## Li2MgHg3 [P4/mmm]
DFT (r2SCAN) results
CIELAB lightness: 92
CIELAB a*: 0.00
CIE 1976 b* coordinate: -2
C*: 2

## HfTiCSb [P-3m1]
DFT (r2SCAN) results
CIELAB lightness: 77
CIELAB a*: -1
CIE 1976 b* coordinate: 11
C*: 11

## Pd6ZnSb [P4/mmm]
DFT (r2SCAN) results
CIELAB lightness: 84
CIELAB a*: 1
CIE 1976 b* coordinate: 1
C*: 2

## SrZrIr2Al [I-4m2]
DFT (r2SCAN) results
CIELAB lightness: 74
CIELAB a*: 4
CIE 1976 b* coordinate: -2
C*: 5

## Mg2TiPd8 [C2/m]
DFT (r2SCAN) results
CIELAB lightness: 85
CIELAB a*: -1
CIE 1976 b* coordinate: 1
C*: 1

## Ca2Mg3Cu [P6_3/mmc]
DFT (r2SCAN) results
CIELAB lightness: 91
CIELAB a*: -3
CIE 1976 b* coordinate: 12
C*: 13

## Sc3PdGa5 [P-62m]
DFT (r2SCAN) results
CIELAB lightness: 79
CIELAB a*: 2
CIE 1976 b* coordinate: 2
C*: 2

## Mg2Al3Si2 [C2/m]
DFT (r2SCAN) results
CIELAB lightness: 87
CIELAB a*: 4
CIE 1976 b* coordinate: -1
C*: 4

## La5RhAu2 [Pbam]
DFT (r2SCAN) results
CIELAB lightness: 81
CIELAB a*: -1
CIE 1976 b* coordinate: 8
C*: 8

## Sr2Mg2Zn15 [R-3m]
DFT (r2SCAN) results
CIELAB lightness: 89
CIELAB a*: -1
CIE 1976 b* coordinate: 0.00
C*: 1

## V2CoAl [I4/mmm]
DFT (r2SCAN) results
CIELAB lightness: 81
CIELAB a*: -2
CIE 1976 b* coordinate: -1
C*: 2

## MgPd4Sb [C2/m]
DFT (r2SCAN) results
CIELAB lightness: 78
CIELAB a*: 1
CIE 1976 b* coordinate: 5
C*: 5